Calculated properties

| formula | symmetry | theory | result |
|---|---|---|---|
| IrNiCoV | Pmmm | r2SCAN | distance to the convex hull 21 meV per atom; cohesion energy 5.59 eV atom⁻¹; D(EF) 0.46 per eV per atom; bare Sommerfeld coefficient 4.32 mJ/(mol K²); volumetric mass density 12.45 g cm⁻³; formation enthalpy with spin-orbit coupling -0.300 eV atom⁻¹ |
| LaAu2Zn | Pnma | r2SCAN | distance to the convex hull 19 meV per atom; cohesion energy 3.77 eV atom⁻¹; D(EF) 0.44 per eV per atom; bare Sommerfeld coefficient 4.16 mJ/(mol K²); volumetric mass density 11.67 g cm⁻³; formation enthalpy with spin-orbit coupling -0.728 eV atom⁻¹ |
| AgNb3Se6 | P63/mcm | r2SCAN | distance to the convex hull 18 meV per atom; cohesion energy 4.62 eV atom⁻¹; D(EF) 0.51 per eV per atom; bare Sommerfeld coefficient 11.9 mJ/(mol K²); volumetric mass density 6.33 g cm⁻³ |
| Ga2Sc5Te | I4/mcm | r2SCAN | distance to the convex hull 28 meV per atom; cohesion energy 4.25 eV atom⁻¹; D(EF) 0.72 per eV per atom; bare Sommerfeld coefficient 13.60 mJ/(mol K²); volumetric mass density 4.75 g cm⁻³; formation enthalpy with spin-orbit coupling -0.732 eV atom⁻¹ |
| Ir2Rh3Y2B4 | Fmmm | r2SCAN | distance to the convex hull 42 meV per atom; cohesion energy 6.57 eV atom⁻¹; D(EF) 0.29 per eV per atom; bare Sommerfeld coefficient 7.6 mJ/(mol K²); volumetric mass density 10.16 g cm⁻³; formation enthalpy with spin-orbit coupling -0.779 eV atom⁻¹ |
| Ta4LaO12 | Im-3m | r2SCAN | distance to the convex hull 104 meV per atom; cohesion energy 7.18 eV atom⁻¹; D(EF) 0.20 per eV per atom; bare Sommerfeld coefficient 7.8 mJ/(mol K²); volumetric mass density 7.16 g cm⁻³; formation enthalpy with spin-orbit coupling -3.070 eV atom⁻¹ |
| Ni14FeNb | P4/mmm | r2SCAN | distance to the convex hull 50 meV per atom; cohesion energy 4.82 eV atom⁻¹; D(EF) 1.16 per eV per atom; bare Sommerfeld coefficient 43.5 mJ/(mol K²); volumetric mass density 9.14 g cm⁻³ |
| AgNaCl3 | R-3c | r2SCAN | distance to the convex hull 28 meV per atom; cohesion energy 2.70 eV atom⁻¹; D(EF) 0.33 per eV per atom; bare Sommerfeld coefficient 3.85 mJ/(mol K²); volumetric mass density 3.33 g cm⁻³ |
| Co7Hf2 | Fmmm | r2SCAN | distance to the convex hull 23 meV per atom; cohesion energy 5.29 eV atom⁻¹; D(EF) 0.92 per eV per atom; bare Sommerfeld coefficient 19.62 mJ/(mol K²); volumetric mass density 11.05 g cm⁻³; formation enthalpy with spin-orbit coupling -0.203 eV atom⁻¹ |
| InMn4GeC2 | P-6m2 | r2SCAN | distance to the convex hull 64 meV per atom; cohesion energy 4.36 eV atom⁻¹; D(EF) 0.29 per eV per atom; bare Sommerfeld coefficient 5.36 mJ/(mol K²); volumetric mass density 7.38 g cm⁻³ |
| YPtGa6 | P4/mmm | r2SCAN | distance to the convex hull 15 meV per atom; cohesion energy 3.88 eV atom⁻¹; D(EF) 0.26 per eV per atom; bare Sommerfeld coefficient 4.96 mJ/(mol K²); volumetric mass density 7.93 g cm⁻³; formation enthalpy with spin-orbit coupling -0.525 eV atom⁻¹ |
| Zn2K3F8 | R-3m | r2SCAN | distance to the convex hull 125 meV per atom; cohesion energy 3.50 eV atom⁻¹; D(EF) 0.83 per eV per atom; bare Sommerfeld coefficient 25.3 mJ/(mol K²); volumetric mass density 3.17 g cm⁻³ |
| Cu3Au8 | C2/m | r2SCAN | distance to the convex hull 21 meV per atom; cohesion energy 3.57 eV atom⁻¹; D(EF) 0.28 per eV per atom; bare Sommerfeld coefficient 7.3 mJ/(mol K²); volumetric mass density 16.63 g cm⁻³; formation enthalpy with spin-orbit coupling -0.026 eV atom⁻¹ |
| SrMg5 | P6/mmm | r2SCAN | distance to the convex hull 19 meV per atom; cohesion energy 1.78 eV atom⁻¹; D(EF) 0.53 per eV per atom; bare Sommerfeld coefficient 7.44 mJ/(mol K²); volumetric mass density 2.08 g cm⁻³ |
| Ag2Mg10Sr | Fmmm | r2SCAN | distance to the convex hull 23 meV per atom; cohesion energy 1.99 eV atom⁻¹; D(EF) 0.60 per eV per atom; bare Sommerfeld coefficient 18.3 mJ/(mol K²); volumetric mass density 3.01 g cm⁻³ |
| Pt2RhLa4 | C2/m | r2SCAN | distance to the convex hull 53 meV per atom; cohesion energy 5.59 eV atom⁻¹; D(EF) 0.75 per eV per atom; bare Sommerfeld coefficient 12.32 mJ/(mol K²); volumetric mass density 8.49 g cm⁻³; formation enthalpy with spin-orbit coupling -0.922 eV atom⁻¹ |
| La5Sn2OSe | P4/mmm | r²SCAN+rVV10 | distance to the convex hull 84 meV per atom; cohesion energy 5.36 eV atom⁻¹; D(EF) 0.61 per eV per atom; bare Sommerfeld coefficient 12.96 mJ/(mol K²); volumetric mass density 6.36 g cm⁻³; formation enthalpy with spin-orbit coupling -1.630 eV atom⁻¹ |
| GaCu2Sc6 | Immm | r2SCAN | distance to the convex hull 37 meV per atom; cohesion energy 4.15 eV atom⁻¹; D(EF) 0.83 per eV per atom; bare Sommerfeld coefficient 17.55 mJ/(mol K²); volumetric mass density 4.24 g cm⁻³ |
| RhCrCe2P2O2 | P-4m2 | r2SCAN | distance to the convex hull 0.0 meV per atom; cohesion energy 5.85 eV atom⁻¹; D(EF) 0.68 per eV per atom; bare Sommerfeld coefficient 12.80 mJ/(mol K²); volumetric mass density 6.74 g cm⁻³ |
| Rh5Hf4Y | P4/mmm | r2SCAN | distance to the convex hull 26 meV per atom; cohesion energy 6.58 eV atom⁻¹; D(EF) 0.65 per eV per atom; bare Sommerfeld coefficient 15.3 mJ/(mol K²); volumetric mass density 12.21 g cm⁻³; formation enthalpy with spin-orbit coupling -0.910 eV atom⁻¹ |
| Zn4PdY5 | P4/mmm | r2SCAN | distance to the convex hull 2 meV per atom; cohesion energy 3.55 eV atom⁻¹; D(EF) 0.77 per eV per atom; bare Sommerfeld coefficient 18.2 mJ/(mol K²); volumetric mass density 6.03 g cm⁻³ |
| Al5La | P6/mmm | r2SCAN | distance to the convex hull 36 meV per atom; cohesion energy 3.93 eV atom⁻¹; D(EF) 0.49 per eV per atom; bare Sommerfeld coefficient 6.90 mJ/(mol K²); volumetric mass density 3.79 g cm⁻³ |
| PdEuSi3 | I4mm | r2SCAN | distance to the convex hull 7 meV per atom; cohesion energy 4.67 eV atom⁻¹; D(EF) 0.45 per eV per atom; bare Sommerfeld coefficient 5.30 mJ/(mol K²); volumetric mass density 6.35 g cm⁻³ |
| RhSrSb | Pnma | r2SCAN | distance to the convex hull 55 meV per atom; cohesion energy 4.08 eV atom⁻¹; D(EF) 0.60 per eV per atom; bare Sommerfeld coefficient 4.23 mJ/(mol K²); volumetric mass density 7.31 g cm⁻³; formation enthalpy with spin-orbit coupling -0.816 eV atom⁻¹ |